First-principles data

LaAg2Zn [Fm-3m] by DFT (r2SCAN) → E above hull 146 meV per atom, atomisation energy per atom 2.95 eV atom⁻¹, DOS at EF 1.11 per eV per atom, band value of the electronic specific heat coefficient 10.44 mJ/(mol K²), mass density 7.90 g/cm^3